| Formula | Space group | Theory | Result |
|---|---|---|---|
| ZnAl2S4 | Fd-3m | r2SCAN, with polar phonons by Feynman's polaron | large-polaron mass m_pol (electrons) 0.492 m_e |
| sodium cadmium tin oxide Na2CdSnO4 | P2/m | r2SCAN, with polar phonons by Feynman's polaron | large-polaron mass m_pol (electrons) 0.434 m_e |
| sodium hexafluoroantimonate | R-3 | r2SCAN, with polar phonons by Feynman's polaron | large-polaron mass m_pol (electrons) 2.618 m_e |
| calcium aluminum telluride CaAl2Te4 | P4/nbm | r2SCAN+rVV10, with polar phonons by Feynman's polaron | large-polaron mass m_pol (electrons) 0.315 m_e; effective mass of the large hole polaron 0.624 m_e |
| Mg5Sb2Br4 | C2 | r2SCAN+rVV10, with polar phonons by Feynman's polaron | large-polaron mass m_pol (electrons) 0.272 m_e |
| Rb5BrF4 | R-3m | r2SCAN, with polar phonons by Feynman's polaron | large-polaron mass m_pol (electrons) 1.354 m_e |
| Be2BrF3 | Ima2 | r2SCAN, with polar phonons by Feynman's polaron | large-polaron mass m_pol (electrons) 0.762 m_e |